Calculated properties

Within r2SCAN+rVV10, amorphous hafnium niobium oxide (Nb/(Hf+Nb) = 0.06) (remark: a learned potential made the glass) is found to have a Cahill-Pohl minimum thermal conductivity at 300 K of 0.95 W/(m K), a Cahill-Pohl minimum thermal conductivity at high temperature of 1.1 W/(m K), a longitudinal speed of sound of 4.96 km/s and a transverse speed of sound of 2.54 km/s.

Within r²SCAN, Na₅RuO₄ (C2/m) is found to have a density of 3.25 g/cm³, an energy above competing phases of -6 meV/atom and a cohesive energy of 3.73 eV/atom.

Sr4Mg3Ir2 (C2/m) was studied in r²SCAN, where its mean Bader charge (Sr) equals 1.10 e, its mean Bader charge (Mg) equals 0.70 e and its mean Bader charge (Ir) equals -3.25 e.

Ga₂AlSb₃ (I4̄m2) (at 600 K) was studied in r2SCAN+rVV10, where its frequency below which heat is carried in 100 nm grains (50%) equals 55 cm-1 and its frequency below which heat is carried in 100 nm grains (90%) equals 109 cm-1.

Within SevenNet-0 (machine-learned potential), LaAgGa₂Al (I4̄m2) is found to have a lowest optical phonon at the zone centre (negative if imaginary) of 28.91 cm⁻¹.

SrCuTeO₆ (P312) was studied in r²SCAN, where its volume equals 13.6 Å³/atom.

Within r2SCAN+rVV10 with HSE06 band edges, AlSb(110) [F4̄3m] on a Ba₂ZnSb₂(010) [Ibam] substrate is found to have a valence offset (film less substrate) of -0.470 eV and a conduction offset (film less substrate) of 0.469 eV.

Within r²SCAN, AuZn11In (C2/m) is found to have a formation energy of 0.02 eV/atom.

Within r²SCAN, PdSn₄ (P4/nbm) is found to have a states at the Fermi level of 0.43 per eV per atom.

NaAg2AsO4 (I-42m) was studied in r²SCAN, where its mean Bader charge (Na) equals 0.89 e, its mean Bader charge (Ag) equals 0.63 e, its mean Bader charge (As) equals 2.78 e and its mean Bader charge (O) equals -1.23 e.

Within r²SCAN, LiTa3Os4 (P4/mmm) is found to have a formation energy of -0.38 eV/atom.

Within r²SCAN, MgTa₄Ru₅ (P4/mmm) is found to have a net spin moment (with spin-orbit coupling) of 0.90 μB per formula unit.

Within r2SCAN+SOC, Ta₆MnFe (I4/mmm) is found to have a magnetic anisotropy constant of -0.90 MJ/m³ and a magnetic anisotropy energy of -0.37 meV per magnetic atom.

Within r2SCAN+DMFT at 600 K with a fixed double counting, YCoNi (Imma) (double counting: fixed, kelvin: 600) is found to have a magnetic ions' share of the states at the poorer edge of the gap by DMFT, taken as 0 if there is no gap or a wide band sets it of 0.00 %.

Within r²SCAN, LaCuAl2Si (I4mm) is found to have a colour CIELAB (L*) of 78, a colour CIELAB (a*) of -1, a colour CIELAB (b*) of -3 and a colour CIELAB (C*) of 3.

Y2Ni15Zn2 (R-3m) was studied in r²SCAN, where its calculated band gap equals 0.00 eV.

C₃H₄BrCdN₃S (P2₁/c) was studied in r2SCAN+rVV10, where its hole mass (along b) equals 1.5 m_e and its hole mass (along c) equals 2.8 m_e.

Within HSE, (NH₄)₂TiF₆ (P3̄m1) is found to have a calculated least direct gap of 7.18 eV and a calculated band gap with spin-orbit coupling of 7.13 eV.

LaNiBi(100) surface (F4̄3m) (outermost layer a half layer of Ni, subsurface LaBi) was studied in r²SCAN, where its filled surface states above valence top equals 0.18 eV, its empty surface states below conduction bottom equals 0.18 eV and its tensile surface stress averaged over directions equals -0.5 N/m.

GeAs₄Se₇ (P3̄m1) was studied in r2SCAN and r2SCAN+rVV10 (remark: has imaginary modes), where its electronic permittivity equals 30.5, its refractive index equals 5.53, its birefringence equals 1.886, its reflectance below the gap equals 0.481, its electronic polarisability equals 59.5 Å³ per formula unit and its highest polar longitudinal frequency equals 238 cm-1.

R-3m PdCoO2(0001) on Pnna SnWO4(010) was studied in r2SCAN+rVV10 with HSE06 band edges (remark: this method failed a lab check: a barrier's change between two metals on one substrate), where its electron barrier equals 0.32 eV and its hole barrier equals 1.46 eV.

Within r2SCAN+U, Ce₂SeF₄ (R3̄m) is found to have a gap slope with pressure of -0.1 meV/GPa, a calculated gap slope with log volume of 0.01 eV, a calculated least direct gap slope with log volume of 0.72 eV, a log moment slope with log volume of 0.03 and a hydrostatic bulk modulus of 99.8 GPa.

Within r2SCAN+rVV10, Na₃PaSe₄ (Cmmm) is found to have an energy above hull of 28 meV/atom, a cohesive energy of 4.13 eV/atom, a density of 5.03 g/cm³ and a formation energy with spin-orbit coupling of -1.508 eV/atom.

Valence-band holes in BaYZn₃GaO₇ (P6₃mc) was studied in HSE06+SOC, where its Seebeck coefficient at 600 K (doping 1e+18 per cm³) equals 800 μV/K, its Seebeck coefficient at 600 K (doping 1e+19 per cm³) equals 602 μV/K, its Seebeck coefficient at 600 K (doping 1e+20 per cm³) equals 403 μV/K and its Seebeck coefficient at 600 K (doping 1e+21 per cm³) equals 204 μV/K.

AuTeO₄ (Cmmm) was studied in r2SCAN+rVV10, where its electrons per atom (filled shells, O 2p) equals 4.8 and its band centre from the Fermi level (filled shells, O 2p) equals -4.77 eV.

Within HSE, S substituting for O in YbBi2O4I (P4/mmm) (1 in 16) is found to have a density of states within about 0.4 eV of the Fermi level of 0.395 states/eV per atom.

Ca₂SnS₂Se₂ (I4/mmm) was studied in WC, where its density of states within about 0.2 eV of the Fermi level equals 0.423 states/eV per atom.

Within r²SCAN, interstitial C in Sc5Zr3N8 (R-3m) is found to have a binding energy of one added C atom of -4.49 eV, a volume that one added C atom takes up of 12.5 Å³ and a change of the cell's net moment with one C atom added of 0.00 μB.

YScCu₂Si₂ (P3̄m1) was studied in r²SCAN, where its interband ε2 (0.5 eV) equals 33, its interband ε2 (0.75 eV) equals 38, its interband ε2 (1 eV) equals 32, its interband ε2 (1.25 eV) equals 28, its interband ε2 (1.5 eV) equals 23 and its interband ε2 (2 eV) equals 15.

BaN (C2/m) was studied in r2SCAN+rVV10, where its field gradient Vzz (Ba) equals -12.2 ×10²¹ V/m², its field gradient's asymmetry (Ba) equals 0.53, its quadrupole coupling size (Ba) equals 69.4 MHz, its highest NQR line (Ba) equals 36.3 MHz, its field gradient Vzz (N) equals 1.85 ×10²¹ V/m² and its field gradient's asymmetry (N) equals 0.65.

Within r2SCAN+U, α-PbNi(SeO₃)₂ is found to have an electrons per atom (filled shells, Pb 6s) of 1.9, a band centre from the valence band top (filled shells, Pb 6s) of -5.43 eV, an electrons per atom (filled shells, Pb 6p) of 0.9, a band centre from the valence band top (filled shells, Pb 6p) of -3.22 eV, an electrons per atom (filled shells, Ni 3d) of 8.2 and a band centre from the valence band top (filled shells, Ni 3d) of -2.39 eV.

Within r²SCAN, a neutral P vacancy defect (VP) in Ga₄As₃P (P4̄3m) (P-rich) is found to have a unrelaxed formation energy of 4.22 eV and a change of net moment of 0.9 μB.